DFT results

r²SCAN with HSE06 band edges gives amorphous HfO$_{2}$ covered by crystalline AlRu, with 7 O/nm² at the interface (remark: a learned potential made the glass; doubtful) a barrier height Φ$_{Bp}$ of 3.629 eV.
r2SCAN meta-GGA predicts that Ta$_{2}$GaC MAX phase has a ZPE-induced relative change in equilibrium volume of 0.40 % of volume, a mean atomic volume V$_{at}$ (T = 300 K) of 14.28 A^3/atom, a ρ(300 K) of 12.90 g/cm3, a bulk modulus without zero-point or thermal effects of 209 GPa, an inverse compressibility at 0 K of 206 GPa and an inverse compressibility at 300 K of 202 GPa. Measurements on it find a density of 13.05 g/cm³ (theoretical density from lattice parameters).
r²SCAN+rVV10 gives amorphous Hf53Mg47 oxide (remark: a learned potential made the glass; this method failed its lab check; its conductivities tend to be low) a κ$_{AF}$ at 600 K of 1.04 W/m·K.
r2SCAN meta-GGA gives Ca$_{2}$ZnP (space group Amm2, no. 38) a 3d-projected electron count per Zn site in the occupied bands of 10, an occupied Zn 3d band center relative to the Fermi level of -7.60 eV, a 3p-projected electron count per P site in the occupied bands of 4.9 and an occupied P 3p band center relative to the Fermi level of -3.02 eV.
r²SCAN+rVV10 predicts that ordered Mg$_{0.2}$Zn$_{0.8}$Te (space group P3m1, no. 156) (remark: without LO-TO splitting) has a highest Γ-point phonon frequency of 303 cm^-1.
HSEsol+SOC predicts that Ti$_{2}$Nb$_{5}$ (space group C2/m, no. 12) (on the lattice of Ti2Mo5) has a calculated energy gap of 0.00 eV.
r²SCAN+rVV10 predicts that Ba6AsP3 (space group R3) has an rms vibrational amplitude of barium along a single axis at T = 298 K of 0.158 Å, an rms vibrational amplitude of arsenic along a single axis at T = 298 K of 0.157 Å and an rms vibrational amplitude of phosphorus along a single axis at T = 298 K of 0.148 Å.
r2SCAN meta-GGA predicts that HfAs$_{2}$ (space group I4/mcm, no. 140) has a first-neighbor distance r(As–As) of 2.40 Å and a minimum hafnium–arsenic bond distance d$_{min}$ of 2.81 Å.
DFT (PBE) predicts that DyCr$_{2}$Fe$_{10}$ (space group Immm, no. 71) has a formation enthalpy of 0.00 eV per atom.
rVV10 gives BiIn$_{2}$SbTe$_{6}$ (space group Pm, no. 6) a volume per atom of 33.9 A^3/atom.
r2SCAN meta-GGA gives Pd$_{2}$CuZn (space group Fm$\bar{3}$m, no. 225) (remark: metallic, and in good metals electrons carry most of the heat) a Pugh's ductility index (B/G) of 2.74, a longitudinal sound velocity of 4.90 km s⁻¹, a v$_{t}$ of 2.43 km s⁻¹, a v$_{m}$ of 2.72 km s⁻¹, a T$_{D}$ of 340 K and a theoretical minimum κ$_{L}$ of 0.96 W/m·K.
r²SCAN with HSE06 band edges gives V on Li's site in Li4SrP2 (space group R-3m) (site 6c at 0 0 0.14) an unpaired-spin count for q = +2 of 2, an unpaired-spin count for q = +1 of 3, an unpaired-spin count for q = 0 of 4 and an unpaired-spin count for q = -1 of 5.
r2SCAN meta-GGA predicts that In$_{3}$Ga$_{3}$AsSb$_{5}$ (space group Pmm2, no. 25) has a formation enthalpy of 0.03 eV per atom.
MS-B86bl gives Ca$_{2}$RhPt$_{3}$ (space group R$\bar{3}$m, no. 166) a formation enthalpy of -0.80 eV per atom.
r2SCAN meta-GGA predicts that PbCd$_{3}$Se$_{2}$S$_{2}$ (space group C2, no. 5) (remark: without LO-TO splitting) has a highest Γ-point phonon frequency of 284 cm^-1.
DFT (PBEsol) predicts that NaAlNH (space group P63mc) (remark: without LO-TO splitting) has a highest Γ-point phonon frequency of 1606 cm^-1.
r2SCAN meta-GGA predicts that NaYCr$_{2}$O$_{8}$ (space group I$\bar{4}$m2, no. 119) has an average electron effective mass of 1.30 m₀.
r²SCAN+U predicts that natrochalcite-type RbCu$_{2}$H$_{3}$Se$_{2}$O$_{10}$ has a 4p-projected electron count per Rb site in the occupied bands of 6.0, an occupied Rb 4p band center relative to the valence band maximum of -7.93 eV, a 3d-projected electron count per Cu site in the occupied bands of 9.2, an occupied Cu 3d band center relative to the valence band maximum of -3.22 eV, a 1s-projected electron count per H site in the occupied bands of 0.3 and an occupied H 1s band center relative to the valence band maximum of -6.99 eV.
r²SCAN+U gives CeRb₃F₆ (space group Fm3̄m) a convex hull distance ΔE$_{hull}$ of 106 meV/atom and a D$_{calc}$ of 3.58 g/cm3.
r2SCAN meta-GGA gives Hf$_{2}$ZrGa$_{3}$ (space group Cmmm, no. 65) (+1.5% biaxial strain in the (001) plane) a lowest zone-centre optic mode frequency (negative when imaginary) of 104.8 cm^-1.
r2SCAN meta-GGA predicts that a (111) slab of Ca$_{6}$HfO$_{8}$ (space group Fm$\bar{3}$m, no. 225) has a surface energy per unit area of 1.60 J m-2.
r²SCAN+U gives Cs$_{3}$MnF$_{5}$ (space group I4/mcm, no. 140) a 5p-projected electron count per Cs site in the occupied bands of 5.9, an occupied Cs 5p band center relative to the valence band maximum of -6.61 eV, a 3d-projected electron count per Mn site in the occupied bands of 5.2, an occupied Mn 3d band center relative to the valence band maximum of -1.48 eV, a 2p-projected electron count per F site in the occupied bands of 5.8 and an occupied F 2p band center relative to the valence band maximum of -2.76 eV.
r²SCAN+rVV10 predicts that C$_{15}$H$_{13}$N$_{3}$O$_{3}$ (space group P$\bar{1}$, no. 2) has a formation enthalpy of -0.06 eV per atom.
r²SCAN+U and HSE06 predicts that Y$_{3}$VO$_{5}$(OH)$_{3}$ (space group P2$_{1}$/m, no. 11) has a strongest IR peak position of 548 cm^-1, an I$_{IR}$ of the strongest band of 1071 km/mol, a combined IR intensity of all vibrational modes of 10627 km/mol and a frequency of the highest polar LO mode of 3762 cm^-1.
r2SCAN meta-GGA predicts that stannite copper zinc germanium sulfide (space group I4̄2m) ((001) in-plane biaxial strain of -1%) has a lowest zone-centre optic mode frequency (negative when imaginary) of 82.72 cm^-1.
r2SCAN meta-GGA gives Eu3N2Cl (space group P63/mmc) a saturation magnetization of 2.00 T and a spin polarization ratio at the Fermi level of 100 %.
r2SCAN meta-GGA predicts that MgZnSi$_{2}$P$_{4}$ (space group I$\bar{4}$, no. 82) has a shear elastic modulus of 46.7 GPa, a Young's modulus E of 119 GPa, a negative ratio of transverse to axial strain of 0.27, a D$_{calc}$ of 2.81 g/cm3, a bulk modulus of 85.8 GPa and a universal anisotropy factor A$_{U}$ of 0.61.
r²SCAN+rVV10 gives Rb2PdBr2Cl2 (space group Cmmm) an effective hole mass along the crystallographic c axis of 1.9 m₀, an effective hole mass parallel to a of 29 m₀ and a hole effective mass along the b axis of 33 m₀.
r2SCAN meta-GGA gives La$_{5}$Pb$_{3}$P (space group P6$_{3}$/mcm, no. 193) an α$_{s}$ (opaque sample) of 54 %, a visible transmittance T$_{vis}$ at a film thickness of 10 nm of 27 %, a spectral extent of optical hyperbolicity of 0.00 eV and a mean interband ε″ (800–2500 nm) of 22.
DFT (PBEsol) predicts that MgCd$_{2}$ZnO$_{4}$ (space group P3m1, no. 156) (remark: doubtful) has a c-axis κ$_{lat}$ at 300 K of 4.168 W/m·K.
r2SCAN meta-GGA gives CaEuPd4Tl2 (space group P-6m2) a saturation magnetization of 0.48 T and a spin polarization ratio at the Fermi level of 28 %.
r2SCAN meta-GGA predicts that CrNi$_{3}$As$_{4}$ (space group P2/m, no. 10) has a 11 component of the elastic stiffness tensor in Voigt notation of 198 GPa, a 12 component of the elastic stiffness tensor in Voigt notation of 91.1 GPa, a 13 component of the elastic stiffness tensor in Voigt notation of 99.1 GPa, a 22 component of the elastic stiffness tensor in Voigt notation of 193 GPa, a 23 component of the elastic stiffness tensor in Voigt notation of 99.2 GPa and a 33 component of the elastic stiffness tensor in Voigt notation of 193 GPa.